DFT results

Crystal	Space group	Case	Theory	Remark	Result
Zr3Pt2PdZn3	P31m	-	DFT-r2SCAN	-	density of states within about 0.4 eV of the Fermi energy 0.593 states/eV per atom
Sb2TeS2	R3m	Te vacancy (VTe), at the defect's most favorable μ limit	r2SCAN+rVV10 with HSE06 band edges	further charges may be stable	ΔEf(q = +2) with the Fermi energy at the VBM -0.64 eV; ΔEf(q = +1) with the Fermi energy at the VBM 0.24 eV; ΔEf(q = 0) with the Fermi energy at the VBM 0.76 eV
Zn2SnSiAs4	I-42m	electrons	HSE06 with spin–orbit coupling	-	Seebeck coefficient at 300 K and a carrier concentration of 1e+18 cm⁻³ -343 μV/K; Seebeck coefficient at 300 K and a carrier concentration of 1e+19 cm⁻³ -163 μV/K; Seebeck coefficient at 300 K and a carrier concentration of 1e+20 cm⁻³ -51 μV/K
Rb2Sn2AsBi	P3m1	using the Rb2Sn2SbBi cell parameters	TPSSh	doubtful: the step to a band edge, which was taken from another method's bands, may not hold here	theoretical direct band gap 0.555 eV
rock salt YN	-	substitutional Zr impurity at the Y site (ZrY)	DFT-HSE06	further charges may be stable	E(+/0) - E_VBM 1.10 eV; E_CBM - E(+/0) 0.00 eV
Fm-3m HfN(100) on Pm-3m CsCl(110)	-	-	r2SCAN+rVV10	-	minimum atom–atom distance between film and substrate 2.89 angstrom; interface dipole barrier 1.45 eV
In2SeS2	I41/amd	-	DFT-HSE06	-	theoretical min. direct gap 1.42 eV; theoretical E_gap with SO coupling 1.28 eV
Ge2CdBr6	P-31m	-	DFT (LDA)	-	elastic constant C33 39.80 GPa; elastic constant C44 13.54 GPa; Hill-averaged Poisson ratio 0.310
half-Heusler VRuSb	-	-	QSGW with the vertex	-	Eg (QSGW with vertex corrections) 0.43 eV; minimum direct band gap from QSGW with vertex corrections 1.22 eV
Co2Ge3	C2/c	-	DFT-r2SCAN	-	μ_Co 0.09 μ_B
Sr2CrN3	P-1	holes	HSE06 with spin–orbit coupling	-	Seebeck coefficient at 600 K and a carrier concentration of 1e+18 cm⁻³ 764 μV/K; Seebeck coefficient at 600 K and a carrier concentration of 1e+19 cm⁻³ 565 μV/K; Seebeck coefficient at 600 K and a carrier concentration of 1e+20 cm⁻³ 367 μV/K; Seebeck coefficient at 600 K and a carrier concentration of 1e+21 cm⁻³ 165 μV/K
Nb6IrAl	Pm-3	-	DFT-PBEsol	-	intrinsic resistivity at 300 K 71.5 μΩ cm
LiZr2N3	Cmcm	-	perturbation theory (r2SCAN)	-	electronic relative permittivity εel provided to AMSET 7.5
CaPdSi3	I4mm	spin-orbit: if heavy	isotropic Eliashberg theory in r2SCAN	-	isotropic Migdal–Eliashberg critical temperature 3.2 K
non-crystalline In0.33Sn0.28Al0.24Mg0.15O1.56	-	-	DFT-r2SCAN	a learned potential made the glass	low-frequency dielectric constant 12.961
Na6NiI8	Fm-3m	-	r2SCAN+U+rVV10	-	mean Bader basin volume V_Bader of Na 10.0 Å3; mean Bader basin volume V_Bader of Ni 13.3 Å3; mean Bader basin volume V_Bader of I 52.4 Å3
Ru2VO5	Pm	-	r2SCAN+U	-	volume per atom 10.5 Å^3/atom
InClBr2	P1	sheet, 1L	PET-MAD-S 1.6+D3(BJ) (machine-learned potential)	-	cleaving energy 0.20 J m⁻²
Y3Tl5	Cmcm	-	DFT-r2SCAN	-	shear modulus 24.0 GPa; Young's modulus (Y) 63.5 GPa; negative ratio of transverse to axial strain 0.33; density 10 g/cm³; hydrostatic bulk modulus 60.4 GPa; universal anisotropy index (5G_V/GR + KV/KR − 6) 0.25
Li3PtAg5Sn3	P3m1	-	DFT-r2SCAN	-	bulk modulus K 78 GPa
V4ZnC2S	P-6m2	-	DFT-r2SCAN	-	vanadium 3d density of states at the Fermi energy per eV per vanadium atom 1.28; zinc 3d density of states at the Fermi energy per eV per zinc atom 0.022; carbon 2p density of states at the Fermi energy per eV per carbon atom 0.070; sulfur 3p density of states at the Fermi energy per eV per sulfur atom 0.077
Sn7GeO16	Immm	substitutional Al impurity at the Sn site (AlSn), Wyckoff position 2a (0, 0, 0)	r2SCAN with HSE06 band edges	further charges may be stable	PL FWHM (300 K, electron capture, initial charge 0) 0.63 eV
C22H4F8O2	P-1	-	r2SCAN+rVV10	-	band gap pressure coefficient -106 meV/GPa; theoretical band gap volume deformation potential 1.70 eV; theoretical derivative of the smallest direct gap with respect to ln V 1.48 eV; hydrostatic bulk modulus 16.0 GPa
LiGdP2S6	P-1	-	DFT-r2SCAN	-	ΘCW 1.5 K